Calculated properties

1. Pt6CoNiSi8 (Cm): PBEsol unit cell volume (32 atoms) 451.0 Å³
2. hexagonal HfNiGa (P-62m): PBEsol cell volume V (Z = 3) 134.0 Å³
3. hexagonal GdPd2Al3 (P6/mmm): r2SCAN cell volume V (6 atoms) 105.8 Å³
4. orthorhombic Al4S4TeSe (Imm2): r2SCAN conventional cell volume 503.3 Å³, number of formula units Z 2, volume per atom 25.17 Å³
5. hexagonal Ga2SeS (P-6m2): LDA unit-cell volume 177.5 Å³, number of formula units Z 2
6. monoclinic TaOIBr (C2/m): r²SCAN+rVV10 unit-cell volume (16 atoms) 393.4 Å³
7. SnPb2GeSe4 (P4/mmm): r2SCAN unit-cell volume 219.0 Å³, number of formula units Z 1
8. triclinic CsAg2AuTe2 (P-1): r²SCAN+rVV10 unit cell volume 372.5 Å³, number of atoms in the cell 12